Simulation summary

Nb₃TeBr₃Cl₄ [P3m1, No. 156] was studied in r²SCAN+rVV10, where its cell volume V equals 286.2 Å³ and its number of formula units Z equals 1. Al₂GaP₃ [Imm2, No. 44] was studied in PET-OMAD-S (machine-learned potential), where its unit cell volume equals 244.2 Å³ and its number of formula units Z equals 2.